When tetragonal Ti2Au3 in P4/nmm is calculated with DFT (r2SCAN), the unit cell volume (10 atoms) is 168.5 Å³. When monoclinic NbPd2Te3 in P2_1/m is calculated with vdW-DF-cx, the unit cell volume (12 atoms) is 284.2 Å³. We ran PET-MAD-S 1.6 (machine-learned potential) on trigonal TiCuAl2 in P3m1 and found that its unit cell volume (4 atoms) is 60.25 Å³. When monoclinic SbNb2AsO10 in Pm is calculated with DFT (PBE), the unit cell volume (Z = 1) is 189.0 Å³. We ran hybrid DFT (HSE06) on BaSr2O3 in C2/c and found that its unit cell volume is 442.9 Å³ and its number of atoms in the cell is 24. We ran hybrid DFT (HSE06) on orthorhombic SrCaTi4O8 in Amm2 and found that its unit cell volume is 309.0 Å³ and its number of formula units Z is 2. When tetragonal MnCo5Ga2 in P4/mmm is calculated with DFT (r2SCAN), the unit cell volume is 92.40 Å³ and the number of atoms in the cell is 8. We ran r2SCAN+rVV10 on Cu2ZnGeTe4 in I-4 and found that its unit cell volume (Z = 2) is 428.2 Å³ and its volume per atom is 26.76 Å³. We ran DFT (PBE) on L21 TiMnCo2 and found that its unit cell volume is 199.4 Å³, its number of formula units Z is 4 and its volume per atom is 12.46 Å³. We ran DFT (r2SCAN) on orthorhombic AlTa3 in Immm and found that its unit cell volume (8 atoms) is 140.9 Å³ and its volume per atom is 17.62 Å³. When rhombohedral NaNbO2 in R3m is calculated with DFT (r2SCAN), the unit cell volume (hexagonal axes, Z = 3) is 131.9 Å³ and the volume per atom is 10.99 Å³. When tetragonal ordered Hf0.5Zr0.5C in I4_1/amd is calculated with DFT (PBEsol), the unit cell volume is 199.5 Å³ and the number of atoms in the cell is 16.